- Ba8CuAu3 (R-3m, no. 166): r2SCAN+rVV10 net spin magnetisation including spin-orbit coupling 0.36 μB per formula unit
- K2Se5 (C2/m, no. 12): r2SCAN+rVV10 shifted to the HSE06 gap refractive index n (λ → ∞) 3.00, optical permittivity ε_opt 9.01, optical constant n at 589 nm 3.88, birefringence in the long-wavelength limit 0.555, birefringence Δn at 589 nm 1.511, energy at which direct absorption first reaches 1 per micrometre 1.77 eV
- Ag2CuAsS4 (I-4, no. 82): r²SCAN (remark: signs depend on the cell's orientation) piezo constant e14 0.45 C/m², piezo constant e15 0.00 C/m², piezo constant e31 -0.01 C/m², piezo constant e36 0.13 C/m²
- AgMgRuF6 (P-31c, no. 163): r²SCAN E_above_hull 64 meV atom⁻¹, cohesive energy (E_coh) 4.12 eV per atom, D_calc 4.57 g/cm³
- La2IrZn7 (P-4m2): r²SCAN (remark: metallic, and in good metals electrons carry most of the heat) B/G ratio 4.21, longitudinal elastic wave velocity (vl) 3.67 km/s, transverse sound velocity 1.56 km/s, average elastic wave velocity vm 1.76 km/s, ΘD 196 K, minimum lattice thermal conductivity κ_min 0.53 W/m-K
- CaSiN2 (Pbca, no. 61): RPBE formation energy -1.0 eV per atom
- Mg2Ru5SiP2 (P4/mbm, no. 127): r²SCAN average Bader charge of Mg 1.64 e, average Bader charge of Ru -0.58 e, average Bader charge of Si 0.36 e, average Bader charge of P -0.38 e
- CrSnO4 (C2/m, no. 12): r2SCAN+U Cr-site Vzz -5.77 ×10²¹ V/m², (Vxx − Vyy)/Vzz at the Cr site 0.15, absolute value of eQV_zz/h at the chromium nucleus 20.9 MHz, highest pure quadrupole resonance frequency of chromium 10.5 MHz, Sn-site Vzz -4.72 ×10²¹ V/m², (Vxx − Vyy)/Vzz at the Sn site 0.52
- BiSbS3 (C2/m): r2SCAN+rVV10 in-plane effective electron mass m*e,∥ 0.76 m_0, n-type DOS effective mass 1.9 m_0, effective conduction band density of states (300 K) 6.7e+19 per cm³, energy separation to the next conduction band 0.53 eV, mh 0.60 m_0, hole mass mh along the layers 1.1 m_0
- In7GaO12 (C2/c), neutral O vacancy, site 8f at 0.13 0.37 0.04, O-rich: r²SCAN formation energy E_f 4.0 eV
- KPuO(AsO4) (C2/c, no. 15): r²SCAN net spin moment 0.5 Bohr magnetons per atom
- hcp Os(0001)/rhombohedral Al2O3(0001) interface: r2SCAN+rVV10 (remark: this method failed a lab check: work of separation) ideal work of separation 1.97 J/m2